Ba8NiPt3 in No. 166 | SevenNet-0 (machine-learned potential) | enthalpy of mixing ΔH_mix from the R-3m end members Ba2Pt and Ba2Ni 1.311 meV per atom